compound  symmetry  system  functional  adsorption energy of CO by HSE06+D4 [eV]
SrCa(CO3)2  Pmc21  (010) surface  the study of adsorption in HSE06+D4 (starting from r²SCAN's structures)  -0.31